La-Pt-Ni compound La2PtNi3 (R-3m), on the lattice of Ca2PtNi3 by DFT (r2SCAN) → near-Fermi-level density of states (DOS, window half-width ≈ 0.2 eV) 0.543 states/eV per atom, shear modulus (VRH average) 53.45 GPa, polycrystalline Young's modulus (Hill) 145.4 GPa, single-crystal elastic constant C11 253.7 GPa, single-crystal elastic constant C12 137.6 GPa, single-crystal elastic constant C13 134.4 GPa
Hf-Zr-Cu compound HfZr2Cu (P4/mmm) by MS-PBEl → near-Fermi-level density of states (DOS, window half-width ≈ 0.2 eV) 0.798 states/eV per atom
Ti-Mo-Al compound Ti3MoAl2 (P-3m1) by DFT-PBEsol → near-Fermi-level density of states (DOS, window half-width ≈ 0.2 eV) 0.453 states/eV per atom
NbW2Ge2Si4 (I4mm), (110) surface, 4.6 Å film by DFT-PBEsol → near-Fermi-level density of states (DOS, window half-width ≈ 0.2 eV) 0.589 states/eV per atom
titanium lead selenide (TiPbSe) (P4/nmm), on the lattice of TiGeSe by BEEF-vdW → near-Fermi-level density of states (DOS, window half-width ≈ 0.2 eV) 0.487 states/eV per atom
cobalt silicide (Co7Si) (Fm-3m) by SCAN → near-Fermi-level density of states (DOS, window half-width ≈ 0.2 eV) 0.408 states/eV per atom, spin polarisation near the Fermi level -7.13 %, max. atomic spin moment m_s 1.695 μ_B
CsCl-type TaRu, at 1.5 GPa by DFT (LDA) → near-Fermi-level density of states (DOS, window half-width ≈ 0.2 eV) 1.480 states/eV per atom, mean Fermi velocity ⟨v_F⟩ 3.630 10⁵ m/s
Ti-Ir-Ni-Al compound Ti2Ir3Ni2Al3 (P4mm) by DFT-PBEsol → near-Fermi-level density of states (DOS, window half-width ≈ 0.2 eV) 0.667 states/eV per atom
ordered V2In0.5Ga0.5 (C2/m) by optB88-vdW → near-Fermi-level density of states (DOS, window half-width ≈ 0.2 eV) 0.808 states/eV per atom
Pd6NiBi (P4/mmm), +2% uniaxial strain along [001] by WC → near-Fermi-level density of states (DOS, window half-width ≈ 0.2 eV) 1.424 states/eV per atom, spin polarisation near the Fermi level -45.87 %, max. atomic spin moment m_s 0.806 μ_B
Cs2AuCdI (P4/nmm) by rMS-RPBEl → near-Fermi-level density of states (DOS, window half-width ≈ 0.2 eV) 0.269 states/eV per atom
Ca-Pt-Al compound CaPtAl2 (R3m) by WC → near-Fermi-level density of states (DOS, window half-width ≈ 0.2 eV) 0.415 states/eV per atom, mean Fermi velocity ⟨v_F⟩ 6.815 10⁵ m/s